DFT results

| crystal | space group | functional | remark | result | lab value |
|---|---|---|---|---|---|
| Ho2Ru3Ge5 | Ibam | r²SCAN | - | density 9.53 g/cm³; energy above competing phases -41 meV/atom; states at Fermi level 0.14 per eV per atom | - |
| Ca₂CuO₃ | Immm, orthorhombic | r²SCAN | - | density 4.28 g/cm³; energy above competing phases -7 meV/atom; cohesive energy 5.18 eV/atom | density = 4.21 g/cm³ (single crystal, X-ray density) |
| Mn3O2S | C2/m | r²SCAN | - | density 4.25 g/cm³; cohesive energy 4.63 eV/atom | - |
| a-In₀.₄₄Zn₀.₂₉Ga₀.₂₇O₁.₃₅₅ | - | r2SCAN+rVV10 | a learned potential made the glass | density 6.130 g/cm³; Young's modulus 106.472 GPa; mean coordination of the cations 4.948; mean bond length 2.053 Å; formation energy -1.783 eV/atom | - |
| Ti₃C₂ | R3̄m, rhombohedral | r²SCAN | - | density 4.61 g/cm³; energy above competing phases 55 meV/atom; cohesive energy 6.70 eV/atom; states at Fermi level 0.46 per eV per atom | - |
| BiInTeO6 | P-31c | r²SCAN | - | density 7.32 g/cm³; energy above competing phases 22 meV/atom; cohesive energy 4.07 eV/atom | - |
| Rb₃BO₃ | R3̄c, rhombohedral | r²SCAN | - | density 3.69 g/cm³; energy above competing phases 35 meV/atom; cohesive energy 4.43 eV/atom | - |
| CuO | P4₂/m, tetragonal | r²SCAN | - | density 6.62 g/cm³; cohesive energy 4.09 eV/atom | CuO (C2/c): cohesive energy = 741 kJ/mol (heats of formation); CuO (monoclinic, C2/c): density = 6.4 g/cm³ (298 K) |